| compound | symmetry | method | reflectivity at 450 nm [%] | reflectivity at 550 nm [%] | reflectivity at 633 nm [%] | reflectivity at 650 nm [%] |
|---|---|---|---|---|---|---|
| La2Ni2Rh | Immm | r2SCAN | 54 | 57 | 55 | 55 |
| Ca2Ir4AlSi3 | P-4m2 | r2SCAN | 51 | 53 | 54 | 55 |
| LaPd2Au intermetallic | R-3m, No. 166 | r2SCAN | 46 | 46 | 47 | 48 |
| cerium cobalt boride (CeCo4B4) | P42/nmc, No. 137 | r2SCAN | 53 | 56 | 57 | 58 |
| LiMgAuSn intermetallic | F-43m, No. 216 | r2SCAN | 63 | 55 | 52 | 52 |
| Ta3SiC2 | P63/mmc | r2SCAN | 58 | 56 | 59 | 59 |
| BaPdCuSn2 intermetallic | P4/nmm, No. 129 | r2SCAN | 29 | 60 | 66 | 66 |
| Ti4SnP2S | P-6m2, No. 187 | r2SCAN | 43 | 46 | 54 | 56 |
| VFe3Ni4 | I4/mmm | r2SCAN | 62 | 66 | 69 | 68 |
| Cu2Au5Al intermetallic | Pbam, No. 55 | r2SCAN | 53 | 61 | 77 | 80 |
| barium magnesium indium germanide (BaMgInGe2) | I-4m2, No. 119 | r2SCAN | 57 | 53 | 48 | 47 |
| Ag2ZnBi intermetallic | P4/mmm, No. 123 | r2SCAN | 76 | 73 | 71 | 73 |
| La3Zn3Sn2 intermetallic | Cmcm, No. 63 | r2SCAN | 45 | 47 | 48 | 48 |
| Mg2Pd3Pt3 | Pmmm | r2SCAN | 61 | 63 | 62 | 63 |
| TiTaRh6 intermetallic | P4/mmm, No. 123 | r2SCAN | 63 | 61 | 65 | 64 |
| ScZr2NiCu2Al3 | Amm2, No. 38 | r2SCAN | 53 | 51 | 53 | 54 |
| barium nickel palladium antimonide (Ba2NiPd3Sb4) | P-4m2, No. 115 | r2SCAN | 33 | 37 | 49 | 51 |
| ScHfB4 | P6/mmm | r2SCAN | 48 | 40 | 36 | 35 |
| MgAg4Zn3 intermetallic | Pmm2, No. 25 | r2SCAN | 65 | 65 | 74 | 75 |
| lutetium molybdenum selenide (LuMo6Se8) | R-3, No. 148 | r2SCAN | 43 | 44 | 46 | 44 |
| Rh2NiSn intermetallic | I4/mmm, No. 139 | r2SCAN | 56 | 61 | 60 | 60 |
| Zn4As2P | Fd-3m | r2SCAN | 37 | 30 | 27 | 28 |
| Pd7ZnSb2Te2 | I4/mmm, No. 139 | r2SCAN | 59 | 62 | 69 | 70 |
| CaLa2Zn intermetallic | P4/mmm, No. 123 | r2SCAN | 60 | 61 | 64 | 65 |
| MgTiTa | P4/nmm | r2SCAN | 54 | 52 | 67 | 69 |
| YTiNi2 intermetallic | P4/mmm, No. 123 | r2SCAN | 42 | 50 | 53 | 53 |
| Ti6WRu5 | Immm | r2SCAN | 60 | 63 | 61 | 61 |
| antiperovskite Y3SnC | - | r2SCAN | 37 | 44 | 45 | 45 |
| BaIn2Sn3 intermetallic | P6/mmm, No. 191 | r2SCAN | 72 | 75 | 77 | 77 |
| Sc2ZrZn3 intermetallic | P4/mmm, No. 123 | r2SCAN | 48 | 52 | 52 | 51 |
| Y2AgGa3 intermetallic | P63/mmc, No. 194 | r2SCAN | 49 | 49 | 54 | 55 |
| Ni9Ge2Sb | P4/mmm, No. 123 | r2SCAN | 55 | 65 | 70 | 70 |